Simulation summary

AlNbO4 (aluminum niobium oxide) (P-4m2); r2SCAN+rVV10; volume of the unit cell: 59.39 Å³; number of formula units Z: 1; volume per atom: 9.899 Å³
graphite (C) (P63/mmc); GFN1-xTB (tight binding); unit cell volume: 34.18 Å³; number of atoms in the cell: 4; volume per atom: 8.545 Å³
ScMnH5 (scandium manganese hydride) (C2/c); HSE06 hybrid DFT (remark: doubtful); volume of the conventional unit cell (28 atoms): 199.2 Å³
KBiO2 (potassium bismuth oxide) (P4mm); r2SCAN+D4; unit cell volume (Z = 1): 69.68 Å³; volume per atom: 17.42 Å³